Simulation summary

formula & space group & system & functional & heat of formation [eV per atom] \\
\hline
BaAgP$_{0.5}$Sb$_{0.5}$ & P6$_3$/mmc, no. 194 & randomly mixed alloy & r²SCAN+rVV10 & -0.89 \\